With DFT-PBEsol, we obtain for spinel O4V2Zn (remark: not the ground state) a total magnetization per formula unit of 3.84 Bohr magnetons. Calculations on CdCl2-type NiI2 (space group R-3m) with vdW-DF2 (remark: not the ground state) yield a net moment per formula unit of 2.00 μB. Calculations on R-diniobium pentoxide with DFT (r2SCAN) yield a net magnetic moment of 0.00 μB/formula unit. Calculations on HoMgSn (space group I4/mmm, no. 139) with hybrid DFT (HSE06) (remark: other calculations of this phase find no net moment) yield a magnetic moment per formula unit of 4.12 μB. Calculations on Pb2Sn2Sb2Te (space group R-3m) with DFT (r2SCAN) yield a magnetic moment of 0.00 μB/formula unit. Calculations on AuBe5-type Ni5Zr (space group F-43m, no. 216) with HSE06+D3 yield a total magnetization per formula unit of 2.03 Bohr magnetons. Calculations on Pd4SnAs (space group Pnma) with DFT (r2SCAN) yield a total magnetic moment per formula unit of 0.00 μB. Calculations on TiCoB (space group Pnma) with DFT-PBE yield a total spin moment per formula unit of 0.00 μB. Calculations on Fe2PtTa (space group I-4m2, no. 119) with DFT (r2SCAN) yield a total magnetization per formula unit of 4.08 Bohr magnetons. With DFT (LDA), we obtain for Ge4Ni2VZr (space group P4mm, no. 99) a net moment per formula unit of 0.00 μB. With DFT (LDA), we obtain for CuMnO2 (space group P-1, no. 2) a total spin moment of 0.00 μB per formula unit. Calculations on Br5Cs2Ni (space group I4mm, no. 107) with hybrid DFT (HSE06) yield a net moment of 1.00 μB/formula unit. Calculations on Te4Zr5 (space group I4/m, no. 87) with r2SCAN+rVV10 yield a net magnetic moment of 0.00 μB per formula unit. Calculations on Al4GaMn5 (space group P4/mmm, no. 123) with r2SCAN+SOC (remark: another spin order may be lower) yield a net magnetic moment of 16.12 μB/formula unit. Calculations on CoNiRhTi (space group Pmmm, no. 47) with DFT (LDA) yield a net moment per formula unit of 1.10 μB. With hybrid DFT (HSE06), we obtain for Cr3MoO8 (space group Cmmm, no. 65) a total magnetic moment per formula unit of 8.00 μB. With optB86b-vdW, we obtain for Ca3Hg2I6 (space group R-3m, no. 166) a magnetic moment per formula unit of 0.00 μB. With optB86b-vdW, we obtain for F5Li2Sb (space group Cm, no. 8) a total magnetic moment of 0.00 μB/formula unit. With DFT (r2SCAN), we obtain for Bi3FeO6 (space group P31c, no. 159) a total magnetic moment of 0.00 μB per formula unit. With hybrid DFT (HSE06), we obtain for TlSr2SbO6 (space group R3) a total magnetic moment per formula unit of 0.00 μB. Calculations on magnesium metagermanate (space group P-31c, no. 163) with DFT (r2SCAN) yield a total spin moment of 0.00 μB per formula unit. Calculations on Mg2GeO4 (space group Imma) with DFT (r2SCAN) yield a net magnetic moment of 0.00 μB per formula unit. With r2SCAN+U, we obtain for K4LiO12Pu3 (space group P1, no. 1) a magnetic moment of 5.0 μB per formula unit. With DFT (r2SCAN), we obtain for La5N2O14Y (space group P-1, no. 2) a magnetic moment of 0.00 μB/formula unit. With HSEsol, we obtain for Mg16Cd7SnSe8S16 (space group P1) a net moment of 0.00 μB/formula unit. With DFT (r2SCAN), we obtain for C3F15Hf6N6NaO2 (space group P-6m2, no. 187) a total magnetization per formula unit of 0.00 Bohr magnetons. Calculations on rubidium aluminate (space group Pna2_1, no. 33) with DFT-PBE yield a net moment per formula unit of 0.00 μB. Calculations on BiMgNa (space group P6_3mc, no. 186) with r2SCAN+rVV10 yield a total spin moment per formula unit of 0.00 μB. Calculations on AlGeZr6 (space group P-1, no. 2) with DFT (r2SCAN) yield a net moment of 0.00 μB/formula unit. Calculations on Cu2Na3O4 (space group P2_1/c, no. 14) with DFT (r2SCAN) yield a total magnetization per formula unit of 0.00 Bohr magnetons. Calculations on Cu6FeGeS8 (space group F-43m, no. 216) with DFT (r2SCAN) yield a net magnetic moment of 2.47 μB per formula unit. With DFT (r2SCAN), we obtain for Cs3NO3W (space group P2_12_12_1, no. 19) a total magnetic moment of 0.00 μB per formula unit.